crystal	space group	theory	result
Cs2NaV3F12	R-3	r2SCAN+U shifted to the HSE06 gap	ordinary-ray index of refraction at a wavelength of 589 nm 1.52; real part of the refractive index for E ∥ c at 589 nm 1.55
C6H4N2O7U	P212121	r2SCAN+rVV10 shifted to the HSE06 gap	refractive index na at 589 nm 1.66; refractive index at 589 nm for light polarized along b 1.86; real part of the refractive index for E ∥ c at 589 nm 1.92
SrHf(PO4)2	C2/c	r2SCAN shifted to the HSE06 gap	refractive index at 589 nm for light polarized along b 1.66; index of refraction at 589 nm almost perpendicular to the ab-plane 1.67; index of refraction at 9° to the a-axis for a wavelength of 589 nm 1.70
ZnAu2O4	I41/amd	r2SCAN shifted to the HSE06 gap	ordinary-ray index of refraction at a wavelength of 589 nm 2.55; real part of the refractive index for E ∥ c at 589 nm 1.99
CdHClF2	P21/m	r2SCAN+rVV10 shifted to the HSE06 gap	index of refraction at 589 nm for light polarized perpendicular to the ab-plane 1.78; refractive index at 589 nm for light polarized along b 1.80; refractive index na at 589 nm 1.87
CsPaTe2Cl	P21/m	r2SCAN+rVV10 shifted to the HSE06 gap	index of refraction at 9° to the a-axis for a wavelength of 589 nm 2.14; index of refraction at 589 nm almost perpendicular to the ab-plane 2.31; refractive index at 589 nm for light polarized along b 2.50
La5Ta2O12	C2/m	r2SCAN shifted to the HSE06 gap	refractive index at 589 nm for light polarized along b 1.78; real part of the refractive index for E ∥ c at 589 nm 1.98; refractive index at 589 nm normal to the bc plane 2.14
C15H9Br3N2O4S	P-1	r2SCAN+rVV10 shifted to the HSE06 gap	index of refraction at 37° to the a-axis for a wavelength of 589 nm 1.71; refractive index at 589 nm in a direction 33° from the b axis 1.94; refractive index (589 nm, 31° from c) 2.23
PbP7	P21/c	r2SCAN shifted to the HSE06 gap	index of refraction at 26° to the a-axis for a wavelength of 589 nm 3.98; refractive index (589 nm, 59° from c) 4.35; refractive index at 589 nm for light polarized along b 4.52
FeSe3O9	Cc	r2SCAN+U shifted to the HSE06 gap	refractive index at 589 nm for light polarized along b 2.00; refractive index (589 nm, 59° from c) 2.04; index of refraction at 29° to the a-axis for a wavelength of 589 nm 2.32
RbURuO6	Imma	r2SCAN shifted to the HSE06 gap	refractive index na at 589 nm 3.56; refractive index at 589 nm for light polarized along b 2.52; real part of the refractive index for E ∥ c at 589 nm 2.53
ZnIrNbO6	P42nm	r2SCAN shifted to the HSE06 gap	ordinary-ray index of refraction at a wavelength of 589 nm 3.59; real part of the refractive index for E ∥ c at 589 nm 3.30
CdTeAt	C2/m	r2SCAN+rVV10 shifted to the HSE06 gap	refractive index (589 nm, 31° from c) 2.78; refractive index at 589 nm for light polarized along b 2.79; index of refraction at 39° to the a-axis for a wavelength of 589 nm 3.68
Na9Co2O7	Pca21	r2SCAN+U shifted to the HSE06 gap	refractive index na at 589 nm 1.78; refractive index at 589 nm for light polarized along b 1.79; real part of the refractive index for E ∥ c at 589 nm 1.78
vanadium monosulfide	P63/mmc	r2SCAN shifted to the HSE06 gap	ordinary-ray index of refraction at a wavelength of 589 nm 3.20; real part of the refractive index for E ∥ c at 589 nm 3.50
Gd2ZnO4	C2/m	r2SCAN shifted to the HSE06 gap	refractive index at 589 nm nearly normal to the bc plane 1.96; refractive index at 589 nm for light polarized along b 1.98; refractive index (589 nm, 5° from c) 2.00
Zn2VWO6	P21/c	r2SCAN+U shifted to the HSE06 gap	refractive index (589 nm, 8° from c) 2.36; refractive index at 589 nm for light polarized along b 2.49; refractive index at 589 nm nearly normal to the bc plane 2.62
K2NdAcO4	P2/m	r2SCAN shifted to the HSE06 gap	index of refraction at 589 nm for light polarized perpendicular to the ab-plane 1.80; refractive index at 589 nm for light polarized along b 1.89; refractive index na at 589 nm 1.89
Tl2(SeH)Cl	P21/m	r2SCAN+rVV10 shifted to the HSE06 gap	refractive index (589 nm, 4° from c) 2.59; refractive index at 589 nm nearly normal to the bc plane 2.90; refractive index at 589 nm for light polarized along b 2.96
Li4FeNbO6	C2	r2SCAN+U shifted to the HSE06 gap	index of refraction at 589 nm for light polarized perpendicular to the ab-plane 2.01; index of refraction at 589 nm for light polarized almost perpendicular to the ac-plane 2.12; index of refraction at 3° to the a-axis for a wavelength of 589 nm 2.14
KPaGeO5	C2/c	r2SCAN shifted to the HSE06 gap	index of refraction at 14° to the a-axis for a wavelength of 589 nm 1.78; refractive index at 589 nm for light polarized along b 1.80; refractive index (589 nm, 11° from c) 1.84
chromium antimonate	P21/c	r2SCAN+U shifted to the HSE06 gap	index of refraction at 32° to the a-axis for a wavelength of 589 nm 2.05; refractive index at 589 nm for light polarized along b 2.05; refractive index (589 nm, 55° from c) 2.20
Rb2MoCl2F4	C2/m	r2SCAN+U shifted to the HSE06 gap	refractive index (589 nm, 25° from c) 1.62; refractive index at 589 nm for light polarized along b 1.63; index of refraction at 21° to the a-axis for a wavelength of 589 nm 1.74
K4Pd(PO4)2	C2/m	r2SCAN shifted to the HSE06 gap	refractive index at 589 nm for light polarized along b 1.56; index of refraction at 41° to the a-axis for a wavelength of 589 nm 1.57; refractive index (589 nm, 48° from c) 1.76
CsYMo2O8	P2/c	r2SCAN shifted to the HSE06 gap	refractive index (589 nm, 11° from c) 1.99; refractive index at 589 nm for light polarized along b 2.01; index of refraction at 14° to the a-axis for a wavelength of 589 nm 2.01
Cs4CeSm3S8	R-3m	r2SCAN+rVV10 shifted to the HSE06 gap	ordinary-ray index of refraction at a wavelength of 589 nm 2.10; real part of the refractive index for E ∥ c at 589 nm 2.03
Fr2B2S5	Cmcm	r2SCAN+rVV10 shifted to the HSE06 gap	refractive index na at 589 nm 2.20; refractive index at 589 nm for light polarized along b 1.99; real part of the refractive index for E ∥ c at 589 nm 1.74
C5H12ClN	P21/c	r2SCAN+rVV10 shifted to the HSE06 gap	index of refraction at 8° to the a-axis for a wavelength of 589 nm 1.62; index of refraction at 589 nm almost perpendicular to the ab-plane 1.65; refractive index at 589 nm for light polarized along b 1.74
Sr2AgPuO6	C2/m	r2SCAN shifted to the HSE06 gap	refractive index at 589 nm nearly normal to the bc plane 2.63; refractive index (589 nm, 18° from c) 3.18; refractive index at 589 nm in a direction 18° from the b axis 3.29
C8H5FO4	P21/m	r2SCAN+rVV10 shifted to the HSE06 gap	index of refraction at 30° to the a-axis for a wavelength of 589 nm 1.46; refractive index (589 nm, 27° from c) 1.96; refractive index at 589 nm for light polarized along b 1.96
K4SrCl6	R-3c	r2SCAN+rVV10 shifted to the HSE06 gap	ordinary-ray index of refraction at a wavelength of 589 nm 1.60; real part of the refractive index for E ∥ c at 589 nm 1.61
Li2Ca2BiSb	P-6m2	r2SCAN+rVV10 shifted to the HSE06 gap	ordinary-ray index of refraction at a wavelength of 589 nm 3.75; real part of the refractive index for E ∥ c at 589 nm 4.00